DFT results

* Si, doped with 10^19.8 cm⁻³ Al, grown at 650 °C with 10^−2 bar of hydrogen, annealed at 375 °C: VASP (PBEsol with hybrid band edges) log₁₀(p/cm⁻³) 19.63, acceptor energy level 0.0327 eV, dopant supersaturation 0.596 eV
* GaSe:As ([As] = 10^15.3 cm⁻³, growth temperature 600 °C, anion share 1): our DFT code (r2SCAN) log₁₀(p/cm⁻³) 15.19, acceptor energy level 0.182 eV, log₁₀ of the solubility C_sol in cm⁻³ 17.32, dopant supersaturation -0.530 eV
* ZnTe:Li ([Li] = 10^16.05 cm⁻³, growth temperature 575 °C, anion share 1): VASP (PBEsol with hybrid band edges) log₁₀(p/cm⁻³) 16.37, acceptor energy level 0.0447 eV, common logarithm of the compensating charge per cubic centimetre 13.48, dopant supersaturation -0.755 eV
* ZnTe:P ([P] = 10^19.8 cm⁻³, growth temperature 1000 °C, anion share 0.2): our DFT code (r2SCAN) log₁₀(p/cm⁻³) 19.80, common logarithm of the compensating charge per cubic centimetre 15.29, log₁₀ of the solubility C_sol in cm⁻³ 20.45, dopant supersaturation -0.379 eV
* zinc-doped GaP with a dopant concentration of 10^19 cm⁻³, annealed at 475 °C after growth at 900 °C, an anion share of 0.6 and a hydrogen partial pressure of 10^−1 bar: VASP (PBEsol with hybrid band edges) log₁₀(p/cm⁻³) 18.97, log₁₀ of the solubility C_sol in cm⁻³ 19.59, dopant supersaturation -0.181 eV
* GaAs with 35% GaP, doped with 10^18.8 cm⁻³ Mg, grown at 1000 °C with anion share 0.75 and 10^−1 bar of hydrogen, annealed at 475 °C: HSE (33% exact exchange) defect energies in mass action log₁₀(p/cm⁻³) 18.80, dopant supersaturation -0.167 eV
* CuInSe2, doped with 10^20.1 cm⁻³ Cd, grown at 950 °C with anion share 0.95 and copper share 1: HSE (33% exact exchange) defect energies with mass action log₁₀(p/cm⁻³) 19.89, common logarithm of the compensating charge per cubic centimetre 19.59, dopant supersaturation -0.163 eV
* GaAs:Be ([Be] = 10^19.7 cm⁻³, growth temperature 800 °C, anion share 0.5): VASP (PBEsol with hybrid band edges) log₁₀(p/cm⁻³) 19.70, dopant supersaturation -0.123 eV